{"compound": "tetragonal Re5Mo3", "space_group": "P4/mmm", "method": "DFT-LDA", "formation energy [eV/atom]": 0.16}
{"compound": "tetragonal SnEu2LaN", "space_group": "P4/mmm", "method": "r2SCAN+rVV10", "mean atomic volume [A^3/atom]": 25.6}
{"compound": "monoclinic TiPuO3Cl", "space_group": "C2/m", "method": "r2SCAN+U", "convex hull distance ΔE_hull [meV per atom]": 0.0, "ρ [g/cm³]": 6.53}
{"compound": "monoclinic PuCa3Na2S6", "space_group": "C2/m", "method": "r2SCAN meta-GGA", "principal EFG component Vzz at the Na site [×10²¹ V/m²]": 0.10, "sodium electric field gradient (EFG) asymmetry parameter": 0.08, "magnitude of the Na quadrupole coupling constant [MHz]": 0.251, "highest zero-field quadrupole resonance frequency of the Na nuclei [MHz]": 0.126}
{"compound": "V3Fe5Zn2", "space_group": "P4mm", "method": "r2SCAN meta-GGA", "net magnetization [Bohr magnetons per atom]": 0.64}
{"compound": "CaLa3S4", "space_group": "Pm-3m", "method": "r2SCAN+rVV10", "Re εr at 633 nm wavelength": -1.1, "imaginary permittivity ε″ at 633 nm": 1.6}
{"compound": "monoclinic Sn3Se3S", "space_group": "P21/m", "method": "r2SCAN+rVV10", "principal EFG component Vzz at the S site [×10²¹ V/m²]": 3.83, "sulfur electric field gradient (EFG) asymmetry parameter": 0.11, "magnitude of the S quadrupole coupling constant [MHz]": 6.42, "highest zero-field quadrupole resonance frequency of the S nuclei [MHz]": 3.22}
{"compound": "cubic AlPtTiLi", "space_group": "F-43m", "method": "PET-OMat-S (machine-learned potential)", "lowest zone-center optical phonon frequency (negative if imaginary) [cm^-1]": 196.3, "κl,avg (300 K) [W/mK]": 16.54, "lattice thermal conductivity (κxx + κyy + κzz)/3 at 300 K with one isotope per element [W/mK]": 16.98}
{"compound": "monoclinic C9H11MnN9O2", "space_group": "C2/c", "method": "r2SCAN+rVV10", "C46 [GPa]": 0.2}
{"compound": "tetragonal HgCdMg2Se4", "space_group": "I-42m", "method": "PET-OMAD-S (machine-learned potential)", "incompressibility [GPa]": 48}
{"compound": "monoclinic RhYLa2O6", "space_group": "Pc", "method": "r2SCAN+rVV10", "net magnetization [Bohr magnetons per atom]": 0.00}
{"compound": "interface of KTaO3 with BaZr0.5Ti0.5O3 grown on KTaO3(001)", "method": "a dielectric-dependent hybrid with spin–orbit coupling", "remark": "this method failed a lab check: barrier for electrons", "electron barrier from the first layer into the second layer [eV]": 0.466}
{"compound": "tetragonal PdRuY2", "space_group": "P4/mmm", "method": "r2SCAN meta-GGA", "ratio of absorption cross-section to particle volume for a small sphere suspended in water at wavelengths of 400 to 700 nm [μm²/μm³]": 20, "ratio of absorption cross-section to particle volume for a small sphere suspended in water at wavelengths of 700 to 1350 nm [μm²/μm³]": 7.6}
{"compound": "Rb2CrCl5", "space_group": "P4/mmm", "method": "r2SCAN+U+rVV10", "principal EFG component Vzz at the Rb site [×10²¹ V/m²]": 2.47, "rubidium electric field gradient (EFG) asymmetry parameter": 0.91, "magnitude of the Rb quadrupole coupling constant [MHz]": 7.97, "highest zero-field quadrupole resonance frequency of the Rb nuclei [MHz]": 4.50, "principal EFG component Vzz at the Cr site [×10²¹ V/m²]": 6.46, "chromium electric field gradient (EFG) asymmetry parameter": 0.00}
{"compound": "YCr6Ge6", "space_group": "Amm2", "method": "r2SCAN meta-GGA", "principal EFG component Vzz at the Y site [×10²¹ V/m²]": 2.19, "yttrium electric field gradient (EFG) asymmetry parameter": 0.29}
{"compound": "LiNbO3-type TaLiO3", "method": "vdW-DF2", "calculated minimum direct band gap [eV]": 3.67, "observed": "smallest direct gap 4.9 eV (298 K)"}
{"compound": "Te0.56Ge0.22Sb0.22 glass", "method": "r2SCAN+rVV10", "remark": "a learned potential made the glass", "mass density [g/cm³]": 5.697, "E [GPa]": 24.479, "average coordination number": 2.784, "mean bond length ⟨d⟩ [Å]": 2.817, "ΔE_form [eV/atom]": 0.032}
{"compound": "triclinic PuK4O5", "space_group": "P-1", "method": "r2SCAN shifted to the HSE06 gap", "calculated absorption threshold measured from the band-gap energy [eV]": 0.03, "lowest photon energy with direct absorption coefficient α_dir ≥ 10 μm⁻¹ [eV]": 2.40, "α at 589 nm (direct transitions only) [per μm]": 0.00, "maximum theoretical PV efficiency for a 0.5-micrometer-thick absorber (direct absorption only) [%]": 10.8}
{"compound": "rhombohedral Ga2SrP2", "space_group": "R-3m", "method": "r2SCAN meta-GGA", "one-dimensional rms displacement of Sr atoms at 0 K [Å]": 0.042, "one-dimensional rms displacement of Ga atoms at 0 K [Å]": 0.043, "one-dimensional rms displacement of P atoms at 0 K [Å]": 0.049}
{"compound": "SrIn6Ga2", "space_group": "P4/mmm", "method": "r2SCAN meta-GGA", "ratio of absorption cross-section to particle volume for a small sphere suspended in water at wavelengths of 400 to 700 nm [μm²/μm³]": 8.1, "ratio of absorption cross-section to particle volume for a small sphere suspended in water at wavelengths of 700 to 1350 nm [μm²/μm³]": 2.2}
{"compound": "hexagonal PbTi4C3", "space_group": "P63/mmc", "method": "r2SCAN meta-GGA", "net magnetization [Bohr magnetons per atom]": 0.00}
{"compound": "monoclinic V2Se3", "space_group": "C2/m", "system": "+0.8% uniaxial strain along [010]", "method": "r2SCAN+D3(BJ)", "mean atomic volume [A^3/atom]": 19.5}
{"compound": "monoclinic BiIr2Ti2As", "space_group": "Pm", "system": "V_Bi, site 1a at 0.49 0 0.01", "method": "HSE06 hybrid DFT", "transition level ε(+/0) measured from the VBM [eV]": 0.40, "transition level ε(+/0) measured down from the CBM [eV]": 0.84, "transition level ε(0/-) measured from the VBM [eV]": 0.57, "transition level ε(0/-) measured down from the CBM [eV]": 0.67, "transition level ε(-/2-) measured from the VBM [eV]": 0.86, "transition level ε(-/2-) measured down from the CBM [eV]": 0.38}
{"compound": "tetragonal NiCo2FeN", "space_group": "P4/mmm", "method": "r2SCAN with spin–orbit coupling", "Ni orbital magnetic moment (spin quantization axis along c) [Bohr magnetons]": 0.055, "N orbital magnetic moment (spin quantization axis along c) [Bohr magnetons]": 0.003, "Co orbital magnetic moment (spin quantization axis along a) [Bohr magnetons]": 0.057}